When Br1 Cr1 Cs2 I4 (I4mm) is calculated with r2SCAN+U, the volume of the unit cell (16 atoms) is 747.7 Å³ and the volume per atom is 46.73 Å³. When Al3 As4 In1 (Amm2) is calculated with r2SCAN, the volume of the unit cell is 386.5 Å³ and the number of formula units Z is 2.